{"formula": "orthorhombic As2Cr2Cu", "sg": "Immm, #71", "xc": "r2SCAN+rVV10", "remark": "the magnetic order is undecided", "net magnetic moment [μB/atom]": 0.0}